Calculated properties

Compound & Symmetry & Case & Functional & Remark & Result & observed \\
\hline
Zr₂Ag₃Al₂ & Cmmm, #65 & - & r2SCAN & - & shear modulus G 41.8 GPa; elastic modulus 111 GPa; transverse contraction ratio 0.32; theoretical density 7.21 g/cc; incompressibility K 103 GPa; universal anisotropic index 1.9 & - \\
Ba₃InN₃ & P6₃/m, #176 & - & TASK & - & CBM effective mass 0.36 m_e & - \\
Mg₅Pd₆Zn & Immm, #71 & - & r2SCAN & - & plasma energy ħω_p 6.85 eV; root mean square (RMS) electron velocity on the Fermi surface 8.44 ×10⁵ m/s; figure of merit ρ0λ 9.27 ×10⁻¹⁶ Ω m²; lowest plasma frequency ωp 6.23 eV; ħω_p (max) 7.31 eV; electrical resistivity times electron mean free path (ρ·λ) for transport along the best axis 8.52 ×10⁻¹⁶ Ω m² & - \\
EuPb & P4/mmm & - & r2SCAN & - & bare conduction-electron plasma energy Ep 4.28 eV; lowest bare plasma energy over all polarisations 1.65 eV; lowest volume plasmon energy Ep 11.98 eV; −Re(ε)/Im(ε) at a wavelength of 633 nm 0.23; solar absorptance of an opaque sample 41 %; visible light transmittance of a 10 nm film 34 % & - \\
AgZnGaS₃ & Cm, #8 & - & strained cells' levels (r2SCAN, without spin-orbit coupling) & - & DP constant for holes 2.2 eV & - \\
Y2Ni3GaGe4 & P-4m2 & - & r2SCAN & - & R(450 nm) 46 %; R(550 nm) 50 %; R(633 nm) 50 %; R(650 nm) 51 % & - \\
Ni₃RuSi₄ & Pm, #6 & - & r2SCAN & metallic, and in good metals electrons carry most of the heat & electronic part of the thermal conductivity at 300 K derived from the electrical resistivity via the W–F law 29 W/m-K; B/G 1.80; longitudinal sound velocity 7.20 km/s; transverse sound velocity 4.06 km/s; vm 4.52 km/s; characteristic Debye temperature Θ 583 K; minimum lattice thermal conductivity 1.6 W/m-K & - \\
CoFe₃ & R-3m, #166 & - & MACE-MPA-0 (machine-learned potential) & - & volume 12 Å3/atom & - \\
amorphous-SiO₂/mostly crystalline HfO₂ interface with an oxide layer of La and Y in a 50:50 ratio & - & - & r2SCAN with HSE06's opening & a learned potential made the glass & theoretical slab band-gap energy 4.976 eV & - \\
BaIr2Zn2 & I4/mmm & - & r2SCAN & - & zz component of the Ba electric-field-gradient tensor in its principal axis system 3.71 ×10²¹ V/m²; ηQ(Ba) 0.00; magnitude of e²qQ/h at the Ba site 21.2 MHz; highest zero-field quadrupole resonance frequency of the Ba nuclei 10.6 MHz; zz component of the Zn electric-field-gradient tensor in its principal axis system 1.90 ×10²¹ V/m²; ηQ(Zn) 0.00 & - \\
Ni2IrTe6 & C2/m & - & r2SCAN+rVV10 & - & volume 23 Å3/atom & - \\
Cs₃Na₂PuBr₉ & P-3m1, #164 & - & r2SCAN+rVV10 & - & effective electron mass in the c direction 49 m_e & - \\
BaFe2PAs & I4mm & +1.5% uniaxial strain along [100], other dimensions held & r2SCAN & without LO-TO splitting & highest optical phonon frequency at Γ 413 1/cm & - \\
AgCuPtO₄ & C2/m, #12 & evaluated at temperature T = 300 K & r2SCAN & - & lattice thermal conductivity κL in the a direction 4.5 W/m-K; phonon thermal conductivity along b 8.7 W/m-K; κ_lat (c axis) 3.9 W/m-K & - \\
NbNi₄Al₅ & P4/mmm, #123 & - & r2SCAN & - & width of the photon-energy range with hyperbolic dispersion 0.00 eV; interband ε2 averaged over 800–2500 nm 29 & - \\
Bi₆Cr₂O₁₅ & Ccc2, #37 & - & r2SCAN & signs depend on the cell's orientation & piezoelectric stress constant (e15) -0.19 C/m2; piezoelectric stress constant (e24) -0.13 C/m2; piezoelectric stress constant (e31) -0.44 C/m2; piezoelectric stress constant (e32) -0.86 C/m2; piezoelectric stress constant (e33) -1.53 C/m2 & - \\
Zn₃O(SO₄)₂ & Cmcm, #63 & - & r2SCAN shifted to the HSE06 gap & - & absorption threshold for vertical transitions at α = 1 μm⁻¹ 6.78 eV; theoretical offset of the absorption onset above the band gap 1.16 eV; absorption threshold for vertical transitions at α = 10 μm⁻¹ 7.64 eV; direct optical absorption coefficient α at λ = 589 nm 0.00 per μm; ideal solar cell efficiency for a 0.5 μm thick absorber with direct absorption only 0.0 % & - \\
Hg₃AsSe₄I & P6₃mc, #186 & - & r2SCAN+rVV10 & - & vibrational Helmholtz free energy at 50 K 18 meV atom⁻¹; vibrational Helmholtz free energy at 100 K 9 meV atom⁻¹; vibrational Helmholtz free energy at 200 K -24 meV atom⁻¹; vibrational Helmholtz free energy at 298 K -68 meV atom⁻¹; vibrational Helmholtz free energy at 600 K -246 meV atom⁻¹; vibrational Helmholtz free energy at 1000 K -543 meV atom⁻¹ & - \\
BiMgO3 & P21/c & holes & r2SCAN + SOC & - & peak τ-scaled power factor σS²/τ at 300 K 14 ×10¹⁰ W/(m K² s); peak τ-scaled power factor σS²/τ at 600 K 23 ×10¹⁰ W/(m K² s); peak τ-scaled power factor σS²/τ at 900 K 26 ×10¹⁰ W/(m K² s) & - \\
Ba₂ScTaS₆ & P2₁/c, #14 & conduction electrons & r2SCAN + SOC & The undoped crystal's own electrons and holes change the coefficient by 10 μV/K or more up to 10¹⁸ per cm³ at 900 K, and the second set's often at heavier doping and lower temperature too. Those values hang on the gap, and on giving electrons and holes the same relaxation time. r2SCAN usually makes a gap too narrow. HSE06 gives these bands a gap of 1.47 eV & peak τ-scaled power factor σS²/τ at 300 K 25 ×10¹⁰ W/(m K² s); peak τ-scaled power factor σS²/τ at 600 K 51 ×10¹⁰ W/(m K² s); peak τ-scaled power factor σS²/τ at 900 K 73 ×10¹⁰ W/(m K² s) & - \\
Na2Ge(OH)6 & P-3 & - & r2SCAN+rVV10 & - & static dielectric constant ε0 6 & - \\
Ba₂NiTeO₆ & R-3m, #166 & - & r2SCAN+U shifted to the HSE06 gap & - & long-wavelength refractive index 1.96; high-frequency dielectric constant 3.82; refractive index at 589 nm 1.99; long-wavelength Δn 0.024; optical birefringence at 589 nm 0.028; constringence 36 & - \\
YNiSb(110) [F-43m]/Ca₂Nb₂O₇(110) [Fd-3m] & - & - & r2SCAN+rVV10 with HSE06 band edges & - & valence band offset ΔEv (positive if lower in the substrate) 2.86 eV; conduction band offset ΔEc (positive if lower in the substrate) 0.332 eV & - \\
Zn₃BeTe₄ & I-42m, #121 & p-type transport & r2SCAN + SOC & - & Seebeck coefficient at 900 K and a carrier concentration of 1e+18 cm⁻³ 609 μV K⁻¹; Seebeck coefficient at 900 K and a carrier concentration of 1e+19 cm⁻³ 412 μV K⁻¹; Seebeck coefficient at 900 K and a carrier concentration of 1e+20 cm⁻³ 223 μV K⁻¹; Seebeck coefficient at 900 K and a carrier concentration of 1e+21 cm⁻³ 85 μV K⁻¹ & - \\
marcasite-type FeSe₂ & - & 57Fe Mössbauer resonance & r2SCAN & - & δ(Fe) relative to α-Fe 0.38 mm/s; Fe quadrupole splitting -0.49 mm/s; zz component of the Fe electric-field-gradient tensor in its principal axis system -2.68 ×10²¹ V/m²; ηQ(Fe) 0.84 & - \\
HgCl₂ & Pnnm, #58 & (011) surface & r2SCAN & - & E_vac − E_VBM 8.0 eV & - \\
NiTi₃S₆ & R-3, #148 & - & r2SCAN + SOC & - & Ni orbital moment for magnetization along the c axis 0.062 μ_B; orbital moment per Ni atom (M ∥ a) 0.057 μ_B & - \\
Mg2RhIn & Cmcm & - & PET-MAD-S 1.6 (machine-learned potential) & - & volume 18 Å3/atom & - \\
AlB2-type VB₂ & P6/mmm, #191 & sheared by +3% between the [0001] and [1-100] axes & HSE06 & - & theoretical VBM–CBM gap 0.0 eV & unstrained VB2 (P6/mmm): band gap = 0 eV (a metal, no gap) \\
GdHfN2 & R-3m & - & r2SCAN & - & number of electrons in occupied 2p states per N atom 4.1; occupied N 2p band center relative to the Fermi level -4.51 eV & - \\
Bi2In4S9 & P-3c1 & Sn on In's site, site 4d at 1/3 2/3 0.02, in the growth that favours it most & r2SCAN with HSE06 band edges & - & ΔEf(q = +1) with the Fermi energy at the VBM -0.93 eV; ΔEf(q = -1) with the Fermi energy at the VBM 1.89 eV & - \\
Ba₂SrIn₂As₄ & C2/m, #12 & - & HSE06 + SOC & - & undoped Seebeck coefficient at 600 K in the density-of-states scattering model -427 μV K⁻¹; undoped Seebeck coefficient at 900 K in the density-of-states scattering model -289 μV K⁻¹ & - \\